Calculated properties

Formula & Symmetry & Case & Method & Result \\
\hline
YNi2Al3 & P6/mmm & - & r²SCAN & vibrational contribution to the entropy at 50 K 7.8 J/(mol K); vibrational contribution to the entropy at 100 K 40.2 J/(mol K); vibrational contribution to the entropy at 200 K 108.0 J/(mol K); vibrational contribution to the entropy at 298 K 159.0 J/(mol K); vibrational contribution to the entropy at 600 K 257.4 J/(mol K); vibrational contribution to the entropy at 1000 K 332.4 J/(mol K) \\
tetracobalt nitride (Co4N) & Pm-3m & under uniaxial strain of +2% in the [111] direction & PBEsol+DMFT & electronic specific heat coefficient 154.40 mJ/(mol K²) \\
Sc6PN2S3 & C2/m & - & r²SCAN & energy above hull (E_hull) 88 meV per atom; cohesive energy of the solid 5.84 eV per atom; DOS(E_F) 0.28 per eV per atom; bare Sommerfeld coefficient 8.0 mJ/(mol K²); crystal density 3.74 g/cc \\
Ni2CuIn & I4/mmm & - & PBEsol+DMFT & electronic specific heat coefficient 4.288 mJ/(mol K²) \\
Ti3VC2P2 & P-3m1 & - & PBEsol+DMFT & electronic specific heat coefficient 9.784 mJ/(mol K²) \\
HfCuZn & P-62m & - & r²SCAN & energy above hull (E_hull) 0.0 meV per atom; cohesive energy of the solid 4.17 eV per atom; DOS(E_F) 0.49 per eV per atom; bare Sommerfeld coefficient 3.48 mJ/(mol K²); crystal density 10.9 g/cc; formation energy with SOC -0.257 eV per atom \\
BaNi5 & P6/mmm & - & r²SCAN & energy above hull (E_hull) 132 meV per atom; cohesive energy of the solid 4.09 eV per atom; DOS(E_F) 0.83 per eV per atom; bare Sommerfeld coefficient 11.76 mJ/(mol K²); crystal density 8.03 g/cc \\
BaFe2P4 & I4/mmm & - & r²SCAN & energy above hull (E_hull) 118 meV per atom; cohesive energy of the solid 4.13 eV per atom; DOS(E_F) 0.66 per eV per atom; bare Sommerfeld coefficient 10.85 mJ/(mol K²); crystal density 4.97 g/cc \\
ZnNi3S4 & P-43m & - & PBEsol+DMFT & electronic specific heat coefficient 22.480 mJ/(mol K²) \\
Hf2MoRu & P4/mmm & - & PBEsol & standard entropy at 298.15 K 145.68 J/(mol K) \\
TaNi4Al3 & R-3m & - & r²SCAN & energy above hull (E_hull) 46 meV per atom; cohesive energy of the solid 5.20 eV per atom; DOS(E_F) 0.51 per eV per atom; bare Sommerfeld coefficient 9.60 mJ/(mol K²); crystal density 8.25 g/cc; formation energy with SOC -0.537 eV per atom \\
HfTiN & C2/m & - & PBEsol+DMFT & electronic specific heat coefficient 7.443 mJ/(mol K²) \\
TiNb2Ga & Ama2 & - & a learned potential, harmonic, at constant volume, without any electrons' part, on a structure that the potential relaxed and DFT didn't & constant-volume heat capacity C_V at 298 K (MLIP, harmonic approximation) 94.8 J/(mol K) \\
Sr5Ca4 & I4/mmm & - & r²SCAN & energy above hull (E_hull) 29 meV per atom; cohesive energy of the solid 1.90 eV per atom; DOS(E_F) 1.22 per eV per atom; bare Sommerfeld coefficient 25.83 mJ/(mol K²); crystal density 2.19 g/cc \\
DyMnGe & Pnma & - & r²SCAN & energy above hull (E_hull) 0.0 meV per atom; DOS(E_F) 0.84 per eV per atom; bare Sommerfeld coefficient 5.91 mJ/(mol K²); crystal density 8.14 g/cc; M_tot (excl. 4f) 0.00 μB per formula unit \\
Sr2NiZn2P3 & P6_3/mmc & - & r²SCAN & energy above hull (E_hull) 40 meV per atom; cohesive energy of the solid 3.54 eV per atom; DOS(E_F) 0.27 per eV per atom; bare Sommerfeld coefficient 5.12 mJ/(mol K²); crystal density 4.71 g/cc \\